Crystal; Symmetry; System; Method; Remark; Result
monoclinic CuAuF6; P21/c, no. 14; -; r²SCAN+U; -; "calculated least direct gap 1.08 eV; calculated band gap with spin-orbit coupling 0.97 eV"
tetragonal Mg4Ag5Al; P4/mmm, no. 123; -; DFT (r2SCAN); -; "shear modulus 32.3 GPa; Young's modulus 85.0 GPa; Poisson ratio 0.32; density 6.26 g/cm³; hydrostatic bulk modulus 76.9 GPa; universal anisotropy index 3.3"
monoclinic MnGa2Cl8; Pc, no. 7; -; r²SCAN+U+rVV10; -; site moments (Mn) 4.49 μB
Na4U3NpN8; R-3m; -; DFT (r2SCAN); -; magnetisation 0.24 T
orthorhombic YAuGeS3; Pnma, no. 62; -; DFT (r2SCAN); -; "mean phonon frequency (Y) 134 cm-1; mean phonon frequency (Au) 69 cm-1; mean phonon frequency (Ge) 121 cm-1; mean phonon frequency (S) 233 cm-1"
K2Si2O5; Cc; -; DFT (r2SCAN); -; "electrons per atom (filled shells, K 3p) 6.0; band centre from the valence band top (filled shells, K 3p) -11.27 eV; electrons per atom (filled shells, Si 3p) 1.0; band centre from the valence band top (filled shells, Si 3p) -4.48 eV; electrons per atom (filled shells, O 2p) 5.2; band centre from the valence band top (filled shells, O 2p) -2.47 eV"
orthorhombic ordered AgIn1.5Ga4.5; Immm, no. 71; -; DFT (r2SCAN); -; volume 19.8 Å³ per atom
Hf3Si2 (100) on CaCl2 (010); -; -; r²SCAN+rVV10; this method failed a lab check: work of separation; work of separation 0.772 J/m²
orthorhombic MgIn2Ga; Pmm2, no. 25; -; DFT (r2SCAN); -; energy of formation -0.10 eV per atom
tetragonal YAcO2Se; P4mm, no. 99; at 300 K; DFT (r2SCAN); -; "lattice thermal conductivity (a) 16 W/(m K); lattice thermal conductivity (b) 16 W/(m K); lattice thermal conductivity (c) 7.8 W/(m K)"
monoclinic Ra4Bi2RhIrO10; C2, no. 5; -; DFT (r2SCAN); -; "shear modulus 39 GPa; Young's modulus 102 GPa"
filled skutterudite CeRu4P12; -; -; hybrid DFT (HSE06); -; sizes of the largest moments within atomic spheres (Ce) 0.93 μB